DFT results

Calculations on C15H11AsOS2 in Cc with r2SCAN+rVV10 yield a mean Bader charge on carbon atoms of -0.08 e, a mean Bader charge on hydrogen atoms of 0.07 e, a mean Bader charge on arsenic atoms of 0.95 e, a mean Bader charge on oxygen atoms of -1.17 e and a mean Bader charge on sulfur atoms of 0.28 e.
With r2SCAN+U+rVV10, we obtain for CsNaCoBr4 in P21/m a mean Bader charge on cesium atoms of 0.86 e, a mean Bader charge on sodium atoms of 0.89 e, a mean Bader charge on cobalt atoms of 1.06 e and a mean Bader charge on bromine atoms of -0.70 e.
With r²SCAN, we obtain for Fe2PtAu in Pmmm a mean Bader charge on iron atoms of 0.70 e, a mean Bader charge on platinum atoms of -0.79 e and a mean Bader charge on gold atoms of -0.62 e.
Calculations on HoPdIn in P-62m with r²SCAN yield a mean Bader charge on holmium atoms of 1.58 e, a mean Bader charge on palladium atoms of -1.37 e and a mean Bader charge on indium atoms of -0.21 e.
With r2SCAN+rVV10, we obtain for C6H8CdCl2N2 in P21/m a mean Bader charge on nitrogen atoms of -1.19 e, a mean Bader charge on hydrogen atoms of 0.24 e, a mean Bader charge on cadmium atoms of 1.21 e, a mean Bader charge on carbon atoms of 0.10 e and a mean Bader charge on chlorine atoms of -0.69 e.
Calculations on Bi2MgNiO6 in P2_1/c with r2SCAN+U yield a mean Bader charge on bismuth atoms of 2.16 e, a mean Bader charge on magnesium atoms of 1.75 e, a mean Bader charge on nickel atoms of 1.35 e and a mean Bader charge on oxygen atoms of -1.24 e.
Calculations on Na3Ca(CO3)(PO4) in P21/m with r²SCAN yield a mean Bader charge on sodium atoms of 0.89 e, a mean Bader charge on calcium atoms of 1.63 e, a mean Bader charge on carbon atoms of 2.33 e, a mean Bader charge on phosphorus atoms of 3.86 e and a mean Bader charge on oxygen atoms of -1.50 e.
Calculations on C20H16N2O8 in P-1 with r2SCAN+rVV10 yield a mean Bader charge on carbon atoms of 0.43 e, a mean Bader charge on hydrogen atoms of 0.24 e, a mean Bader charge on oxygen atoms of -1.23 e and a mean Bader charge on nitrogen atoms of -1.30 e.
With r²SCAN, we obtain for La3RhIn5 in P-62m a mean Bader charge on lanthanum atoms of 1.36 e, a mean Bader charge on rhodium atoms of -1.20 e and a mean Bader charge on indium atoms of -0.58 e.
With r²SCAN, we obtain for Ca2Co2GeC in Immm a mean Bader charge on calcium atoms of 1.40 e, a mean Bader charge on cobalt atoms of -0.35 e, a mean Bader charge on germanium atoms of -0.69 e and a mean Bader charge on carbon atoms of -1.41 e.
Calculations on Ag14AuBi in Amm2 with r²SCAN yield a mean Bader charge on silver atoms of 0.01 e, a mean Bader charge on gold atoms of -0.45 e and a mean Bader charge on bismuth atoms of 0.32 e.
With r²SCAN, we obtain for La2(CN2)3 in C2/m a mean Bader charge on lanthanum atoms of 2.18 e, a mean Bader charge on carbon atoms of 1.76 e and a mean Bader charge on nitrogen atoms of -1.60 e.
Calculations on CdAl2Br8 in C2/m with r2SCAN+rVV10 yield a mean Bader charge on cadmium atoms of 1.10 e, a mean Bader charge on aluminum atoms of 2.36 e and a mean Bader charge on bromine atoms of -0.73 e.
With r2SCAN+rVV10, we obtain for CsK2Na3I6 in C2/m a mean Bader charge on cesium atoms of 0.78 e, a mean Bader charge on potassium atoms of 0.83 e, a mean Bader charge on sodium atoms of 0.87 e and a mean Bader charge on iodine atoms of -0.84 e.
With r²SCAN, we obtain for BaAu10Al2 in Fmmm a mean Bader charge on barium atoms of 1.40 e, a mean Bader charge on gold atoms of -0.54 e and a mean Bader charge on aluminum atoms of 2.01 e.
With r2SCAN+U, we obtain for K3Np(PO4)2 in P2_1/m a mean Bader charge on potassium atoms of 0.87 e, a mean Bader charge on neptunium atoms of 2.28 e, a mean Bader charge on phosphorus atoms of 3.85 e and a mean Bader charge on oxygen atoms of -1.57 e.
Calculations on AgIrO4 in P-1 with r²SCAN yield a mean Bader charge on silver atoms of 1.10 e, a mean Bader charge on iridium atoms of 2.25 e and a mean Bader charge on oxygen atoms of -0.84 e.
With r²SCAN, we obtain for Sc4Pt2CuAu in R-3m a mean Bader charge on scandium atoms of 1.64 e, a mean Bader charge on platinum atoms of -2.06 e, a mean Bader charge on copper atoms of -0.91 e and a mean Bader charge on gold atoms of -1.54 e.
With r²SCAN, we obtain for Ba4PtAu2 in C2/m a mean Bader charge on barium atoms of 1.10 e, a mean Bader charge on platinum atoms of -1.69 e and a mean Bader charge on gold atoms of -1.36 e.
Calculations on PdTi4S8 in C2/m with r²SCAN yield a mean Bader charge on palladium atoms of 0.42 e, a mean Bader charge on titanium atoms of 1.81 e and a mean Bader charge on sulfur atoms of -0.96 e.
Calculations on Ni4CBi2 in I4/mmm with r²SCAN yield a mean Bader charge on nickel atoms of 0.15 e, a mean Bader charge on carbon atoms of -1.01 e and a mean Bader charge on bismuth atoms of 0.21 e.
Calculations on C3H5N5O2 in C2/c with r2SCAN+rVV10 yield a mean Bader charge on carbon atoms of 1.24 e, a mean Bader charge on hydrogen atoms of 0.37 e, a mean Bader charge on oxygen atoms of -1.24 e and a mean Bader charge on nitrogen atoms of -0.62 e.
With r²SCAN, we obtain for ZrTaC in Pmmn a mean Bader charge on zirconium atoms of 1.01 e, a mean Bader charge on tantalum atoms of 1.16 e and a mean Bader charge on carbon atoms of -2.17 e.
With r²SCAN, we obtain for Ta4FePt in P4/mcc a mean Bader charge on tantalum atoms of 0.75 e, a mean Bader charge on iron atoms of -1.32 e and a mean Bader charge on platinum atoms of -1.68 e.
With r2SCAN+rVV10, we obtain for Na4Ca2SiAs4 in Cc a mean Bader charge on sodium atoms of 0.81 e, a mean Bader charge on calcium atoms of 1.41 e, a mean Bader charge on silicon atoms of 1.06 e and a mean Bader charge on arsenic atoms of -1.78 e.
With r²SCAN, we obtain for ordered Sc2CuGa0.5Al0.5 in R-3m a mean Bader charge on scandium atoms of 1.45 e, a mean Bader charge on copper atoms of -1.32 e, a mean Bader charge on gallium atoms of -1.89 e and a mean Bader charge on aluminum atoms of -1.27 e.
Calculations on C12H11N3OS in P-1 with r2SCAN+rVV10 yield a mean Bader charge on carbon atoms of 0.22 e, a mean Bader charge on hydrogen atoms of 0.11 e, a mean Bader charge on oxygen atoms of -1.24 e, a mean Bader charge on nitrogen atoms of -0.99 e and a mean Bader charge on sulfur atoms of 0.27 e.
With r²SCAN, we obtain for ordered Ge0.75Si0.25 in P-4m2 a mean Bader charge on germanium atoms of -0.11 e and a mean Bader charge on silicon atoms of 0.33 e.
With r²SCAN, we obtain for Hf3ZrN2 in P-3m1 a mean Bader charge on hafnium atoms of 1.02 e, a mean Bader charge on zirconium atoms of 1.26 e and a mean Bader charge on nitrogen atoms of -1.96 e.
Calculations on BaV8O21 in P-1 with r²SCAN yield a mean Bader charge on barium atoms of 1.75 e, a mean Bader charge on vanadium atoms of 2.31 e and a mean Bader charge on oxygen atoms of -0.96 e.
Calculations on GaTa4Se8 in F-43m with r²SCAN yield a mean Bader charge on gallium atoms of 1.07 e, a mean Bader charge on tantalum atoms of 1.51 e and a mean Bader charge on selenium atoms of -0.89 e.
Calculations on Ba3FeSbO7 in I4mm with r2SCAN+U yield a mean Bader charge on barium atoms of 1.56 e, a mean Bader charge on iron atoms of 1.83 e, a mean Bader charge on antimony atoms of 3.04 e and a mean Bader charge on oxygen atoms of -1.36 e.